Calculated properties

## Zn$_4$MnTe$_5$ (I$\bar{4}$, #82)
r2SCAN+rVV10 results
gap slope with pressure: -37.3 meV/GPa
computed gap slope with log volume: 1.87 eV
log moment slope with log volume: 0.08
hydrostatic bulk modulus: 50.1 GPa

## La2GeI2 (P-3m1)
r2SCAN+rVV10 results
gap slope with pressure: -73.8 meV/GPa
computed gap slope with log volume: 1.67 eV
computed least direct gap slope with log volume: 1.49 eV
hydrostatic bulk modulus: 22.7 GPa

## CaBiO(PO$_4$) (P$\bar{1}$, #2)
r2SCAN results
gap slope with pressure: 10.3 meV/GPa
computed gap slope with log volume: -0.55 eV
computed least direct gap slope with log volume: -0.17 eV
hydrostatic bulk modulus: 53.0 GPa

## YInSe$_2$ (R$\bar{3}$m, #166)
r2SCAN+rVV10 results
gap slope with pressure: -145 meV/GPa
computed gap slope with log volume: 6.20 eV
hydrostatic bulk modulus: 42.8 GPa

## BaNb(BO$_3$)$_2$ (R$\bar{3}$, #148)
r2SCAN results
gap slope with pressure: -9.9 meV/GPa
computed gap slope with log volume: 0.81 eV
computed least direct gap slope with log volume: 0.26 eV
log moment slope with log volume: 0.27
hydrostatic bulk modulus: 81.3 GPa

## C$_{24}$H$_{26}$N$_4$ (P$\bar{1}$, #2)
r2SCAN+rVV10 results
gap slope with pressure: -48.6 meV/GPa
computed gap slope with log volume: 0.54 eV
computed least direct gap slope with log volume: 0.58 eV
hydrostatic bulk modulus: 11.2 GPa

## La$_2$O$_2$(CN$_2$) (P6$_3$/mmc, #194)
r2SCAN results
gap slope with pressure: 42.3 meV/GPa
computed gap slope with log volume: -4.45 eV
computed least direct gap slope with log volume: -4.33 eV
hydrostatic bulk modulus: 105 GPa

## monoclinic Mo$_8$O$_{23}$ (P2/c, #13)
r2SCAN+U results
gap slope with pressure: -61.6 meV/GPa
computed gap slope with log volume: 5.26 eV
computed least direct gap slope with log volume: 5.16 eV
log moment slope with log volume: 1.82
hydrostatic bulk modulus: 85.4 GPa

## ordered GaSb$_{0.125}$As$_{0.875}$ (F$\bar{4}$3m, #216)
r2SCAN results
gap slope with pressure: 91.2 meV/GPa
computed gap slope with log volume: -6.31 eV
hydrostatic bulk modulus: 69.2 GPa

## In2WO6 (P212121)
r2SCAN results
gap slope with pressure: 16.8 meV/GPa
computed gap slope with log volume: -2.76 eV
computed least direct gap slope with log volume: -2.86 eV
hydrostatic bulk modulus: 164 GPa

## RbZn$_2$(BO$_3$)Br$_2$ (R32, #155)
r2SCAN results
gap slope with pressure: 72.2 meV/GPa
computed gap slope with log volume: -2.17 eV
computed least direct gap slope with log volume: -2.33 eV
hydrostatic bulk modulus: 30.1 GPa

## C$_8$H$_{14}$O$_4$ (P1, #1)
r2SCAN+rVV10 results
gap slope with pressure: -57.5 meV/GPa
computed gap slope with log volume: 0.68 eV
computed least direct gap slope with log volume: 0.43 eV
hydrostatic bulk modulus: 11.9 GPa

## SrCu3O4 (Cmmm)
r2SCAN results
gap slope with pressure: 1.0 meV/GPa
computed gap slope with log volume: -0.07 eV
computed least direct gap slope with log volume: 0.06 eV
log moment slope with log volume: 0.11
hydrostatic bulk modulus: 69.7 GPa

## Ba2Ca2Sb2S (I4/mmm)
r2SCAN+rVV10 results
gap slope with pressure: -48.3 meV/GPa
computed gap slope with log volume: 1.88 eV
computed least direct gap slope with log volume: 1.88 eV
hydrostatic bulk modulus: 38.9 GPa

## vysotskite (PdS) (P4$_2$/m, #84)
r2SCAN results
gap slope with pressure: 5.3 meV/GPa
computed gap slope with log volume: -0.66 eV
computed least direct gap slope with log volume: -1.05 eV
hydrostatic bulk modulus: 124 GPa

## C10H18O10Sr (P-1)
r2SCAN+rVV10 results
gap slope with pressure: 60.6 meV/GPa
computed gap slope with log volume: -0.73 eV
computed least direct gap slope with log volume: 0.26 eV
hydrostatic bulk modulus: 12.1 GPa